Task: estimate the PET-OMat-S (machine-learned potential) result for RbIBr2 [C2/m, no. 12].
Answer: unit-cell volume 330.2 Å³, number of formula units Z 2 and volume per atom 41.27 Å³

Q: What does HSE06 give for GeSiC [P-3m1, no. 164]?
A: The unit-cell volume (Z = 2) is 87.98 Å³.

Q: What does PBEsol give for Mg8Ag6AlIn [I4/mmm, no. 139]?
A: The unit-cell volume is 591.7 Å³ and the number of formula units Z is 2.

Task: estimate the SCAN result for BiCuOSe [P4/nmm, no. 129].
Answer: unit-cell volume (Z = 2) 138.0 Å³

Task: estimate the LDA result for KLaS2 [R-3m].
Answer: unit-cell volume (hexagonal axes, 12 atoms) 325.5 Å³

Task: estimate the r²SCAN+rVV10 result for Ba2Pt [Pnma].
Answer: unit-cell volume 421.1 Å³, number of formula units Z 4 and volume per atom 35.09 Å³

Q: What does SevenNet-0 (machine-learned potential) give for CoMnAs2 [Pmn21, no. 31]?
A: The unit-cell volume is 110.2 Å³, the number of formula units Z is 2 and the volume per atom is 13.77 Å³.

Q: What does r2SCAN give for Mg2NiH4 [Cmmm, no. 65]?
A: The unit-cell volume is 255.7 Å³ and the number of atoms in the cell is 28.